Calculated properties

## BaPd2GaAl2 (space group Cmcm)
r2SCAN meta-GGA results
unsigned quadrupole coupling constant (QCC) of Pd: 87.6 MHz
highest Pd NQR frequency: 24.7 MHz
Ga-site Vzz: -5.50 ×10²¹ V/m²
EFG asymmetry (Ga): 0.40
unsigned quadrupole coupling constant (QCC) of Ga: 22.7 MHz
highest Ga NQR frequency: 11.7 MHz

## Ca2IrGa2 (space group C2/c)
r2SCAN meta-GGA results
unsigned quadrupole coupling constant (QCC) of Ga: 44.9 MHz
highest Ga NQR frequency: 23.7 MHz

## Ca2Pd9Bi (space group P4/mmm)
r2SCAN meta-GGA results
unsigned quadrupole coupling constant (QCC) of Bi: 64.6 MHz
highest Bi NQR frequency: 10.8 MHz

## NbSbO4 (space group Cm)
r2SCAN meta-GGA results
unsigned quadrupole coupling constant (QCC) of Sb: 357 MHz
highest Sb NQR frequency: 105 MHz

## Sr2Ta2O7 (space group Fd-3m)
r2SCAN meta-GGA results
unsigned quadrupole coupling constant (QCC) of Ta: 266 MHz
highest Ta NQR frequency: 56.9 MHz

## Y3Pd2In (space group P4/mmm)
r2SCAN meta-GGA results
unsigned quadrupole coupling constant (QCC) of In: 180 MHz
highest In NQR frequency: 29.9 MHz

## Ba4SrF10 (space group I4/m)
r2SCAN meta-GGA results
unsigned quadrupole coupling constant (QCC) of Sr: 0.552 MHz
highest Sr NQR frequency: 0.092 MHz

## AlVMoO6 (space group P42nm)
r²SCAN+U results
unsigned quadrupole coupling constant (QCC) of V: 6.75 MHz
highest V NQR frequency: 1.45 MHz
Mo-site Vzz: -4.29 ×10²¹ V/m²
EFG asymmetry (Mo): 0.99
unsigned quadrupole coupling constant (QCC) of Mo: 2.28 MHz
highest Mo NQR frequency: 0.604 MHz

## Ni5CuGa2 (space group Pbam)
r2SCAN meta-GGA results
unsigned quadrupole coupling constant (QCC) of Ga: 1.69 MHz
highest Ga NQR frequency: 0.936 MHz

## Ba2CaMg3 (space group P4/mmm)
r2SCAN meta-GGA results
unsigned quadrupole coupling constant (QCC) of Ca: 1.06 MHz
highest Ca NQR frequency: 0.227 MHz

## BaGeSe3 (space group C2/m)
r²SCAN+rVV10 results
unsigned quadrupole coupling constant (QCC) of Ge: 27.1 MHz
highest Ge NQR frequency: 4.17 MHz

## CaGeF6 (space group R-3)
r2SCAN meta-GGA results
unsigned quadrupole coupling constant (QCC) of Ge: 1.45 MHz
highest Ge NQR frequency: 0.242 MHz
F-site Vzz: 14.1 ×10²¹ V/m²
EFG asymmetry (F): 0.07

## Ba6BiAs2Br3 (space group C2/m)
r²SCAN+rVV10 results
unsigned quadrupole coupling constant (QCC) of As: 24.2 MHz
highest As NQR frequency: 12.2 MHz

## CsH2ICl8 (space group P-1)
r²SCAN+rVV10 results
unsigned quadrupole coupling constant (QCC) of H: 0.157 MHz
highest H NQR frequency: 0.118 MHz
I-site Vzz: 2.71 ×10²¹ V/m²
EFG asymmetry (I): 0.94
unsigned quadrupole coupling constant (QCC) of I: 45.1 MHz
highest I NQR frequency: 12.0 MHz

## Sr6InCr(BO3)6 (space group R-3)
r²SCAN+U results
unsigned quadrupole coupling constant (QCC) of In: 67.0 MHz
highest In NQR frequency: 11.2 MHz
Cr-site Vzz: 0.96 ×10²¹ V/m²
EFG asymmetry (Cr): 0.00
unsigned quadrupole coupling constant (QCC) of Cr: 3.47 MHz
highest Cr NQR frequency: 1.73 MHz

## La5Bi4Sb (space group I4/m)
r²SCAN+rVV10 results
unsigned quadrupole coupling constant (QCC) of Sb: 10.5 MHz
highest Sb NQR frequency: 3.16 MHz